First-principles data

Q: What does r2SCAN+rVV10 give for HfInBi₂ intermetallic (R3̄m, #166)?
A: The plasma frequency is 5.84 eV, the rms Fermi velocity is 10.4 ×10⁵ m/s, the resistivity times mean free path is 15.3 ×10⁻¹⁶ Ω m², the lowest plasma frequency is 1.39 eV, the highest plasma frequency is 7.09 eV and the resistivity times mean free path along best axis is 10.4 ×10⁻¹⁶ Ω m².